1. bilayer Hf3Te2: r2SCAN+rVV10 out-of-plane interlayer stiffness 59.7 GPa/nm, shear stiffness 26.3 GPa/nm, vertical separation Δz from the lower layer's top atom to the upper layer's bottom atom 3.08 Å
2. CoNiSe4 (2L): r2SCAN+rVV10 out-of-plane interlayer stiffness 127 GPa/nm, shear stiffness 21.9 GPa/nm, vertical separation Δz from the lower layer's top atom to the upper layer's bottom atom 2.60 Å
3. bilayer GeAs2: r2SCAN+rVV10 (remark: this method failed a lab check: normal stiffness) out-of-plane interlayer stiffness 50.1 GPa/nm
4. GeAsSe (2L): r2SCAN+rVV10 (remark: this method failed a lab check: normal stiffness) out-of-plane interlayer stiffness 44.5 GPa/nm
5. bilayer CdAlCl4: r2SCAN+rVV10 (remark: this method failed a lab check: normal stiffness) out-of-plane interlayer stiffness 36.8 GPa/nm